First-principles data

| crystal | symmetry | functional | remark | result |
|---|---|---|---|---|
| Ba2CN2Cl2 | C2/m | LDA | - | cell volume (14 atoms) 320.3 Å³ |
| Ni2V3 | C2/c | GGA-PBEsol | - | cell volume (Z = 4) 236.7 Å³ |
| AsPRu | P2/m | GGA-PBEsol | - | cell volume 92.60 Å³; number of atoms in the cell 6; volume per atom 15.43 Å³ |
| Mn2Ni2PdPt | P4/mmm | r²SCAN | - | cell volume (Z = 1) 80.66 Å³ |
| N2NiW | P63/mmc | r²SCAN | - | cell volume (Z = 2) 76.24 Å³ |
| Zr4ReO3(PO4)(P2O7)3 | P1 | r²SCAN | - | cell volume (40 atoms) 601.2 Å³; volume per atom 15.03 Å³ |
| Ba2CaSe3 | P-3m1 | GGA-PBEsol | - | cell volume (Z = 1) 190.1 Å³ |
| CuGaMg2S4 | I-42m | r²SCAN | - | cell volume 329.6 Å³; number of formula units Z 2 |
| CaSe2Sn | P4/mmm | vdW-DF3-opt2 | - | cell volume (4 atoms) 105.5 Å³ |
| orthorhombic BaH2 | - | r2SCAN0 | - | cell volume 222.1 Å³; number of atoms in the cell 12 |
| InSb | Cmcm | PET-MAD-S 1.6 (machine-learned potential) | - | cell volume (24 atoms) 687.7 Å³; volume per atom 28.66 Å³ |
| La2Li3O12V4 | Cmmm | r²SCAN | - | cell volume (Z = 2) 457.8 Å³; volume per atom 10.90 Å³ |
| ClF4NO2 | I4/mcm | r2SCAN+D4 | - | cell volume (Z = 4) 448.0 Å³ |
| Cl8InTa | P2 | PBE+D3(BJ) | - | cell volume (Z = 1) 278.4 Å³; volume per atom 27.84 Å³ |
| Ba7In3O2 | I4/mmm | r²SCAN | - | cell volume (Z = 2) 869.0 Å³ |
| C5H6O2S3Se | P21/c | r2SCAN+rVV10 | - | cell volume 814.0 Å³; number of formula units Z 4 |
| Al2Pd3RhTa2 | I4mm | r²SCAN | - | cell volume 237.9 Å³; number of formula units Z 2 |
| MgO2Zn | Cm | rigid-ion Morse (force field) | - | cell volume 284.2 Å³; number of atoms in the cell 24 |
| Co4Ir3 | I4/mmm | GGA-PBEsol | doubtful: it relaxed to a cell whose proportions differ from the given one's by over 8% | cell volume 169.0 Å³; number of atoms in the cell 14 |
| CdCsMgRbSb2 | Pmm2 | BEEF-vdW | - | cell volume (6 atoms) 224.5 Å³ |
| Ti3Cu2NiGaAl2 | Amm2 | r²SCAN | - | cell volume 255.0 Å³; number of atoms in the cell 18 |
| ZrBr | R-3m | PBE+D3(BJ) | - | cell volume (hexagonal axes, 12 atoms) 294.8 Å³ |
| NiPt7 | Fm-3m | GGA-PBEsol | - | cell volume 466.0 Å³; number of atoms in the cell 32 |
| Se2Te4V3 | Cm | r2SCAN+D3(BJ) | - | cell volume (18 atoms) 411.3 Å³ |
| Au3PdSb6 | P3m1 | r²SCAN | - | cell volume (Z = 1) 245.3 Å³ |
| BaNaO6Zr2 | P4/mmm | r2SCAN+SOC | - | cell volume (Z = 1) 146.0 Å³ |
| O9Ru2Sr3 | P-1 | r²SCAN | - | cell volume 401.2 Å³; number of atoms in the cell 28 |
| BSe | R-3m | r2SCAN+rVV10 | - | cell volume (hexagonal axes, Z = 6) 195.1 Å³; volume per atom 16.26 Å³ |
| Sn2Sr | P6/mmm | GGA-PBEsol | - | cell volume 95.55 Å³; number of formula units Z 1 |
| PtSnTm | P-62m | r²SCAN | - | cell volume (9 atoms) 189.0 Å³ |
| CdPbSe2 | P-4m2 | PET-MAD-S 1.6 (machine-learned potential) | - | cell volume 136.3 Å³; number of formula units Z 1; volume per atom 34.08 Å³ |
| SrSn3Se4 | Pm | r²SCAN | - | cell volume 229.8 Å³; number of formula units Z 1 |